Calculated properties

At the PBEsol+DMFT level, the (010) surface of TiAl5 (C2/m) (12.8 Å film) shows an electronic specific heat coefficient of 8.688 mJ/(mol K²).
According to PBEsol+DMFT, Sc2PtPdGa2 (P-6m2) has an electronic specific heat coefficient of 5.958 mJ/(mol K²).
According to PBEsol+DMFT, intermetallic Hf3Co2Li3 (P-62m) has an electronic specific heat coefficient of 14.008 mJ/(mol K²).
According to PBEsol+DMFT, La2Pd3ZnSb4 (P-4m2) has an electronic specific heat coefficient of 9.43 mJ/(mol K²).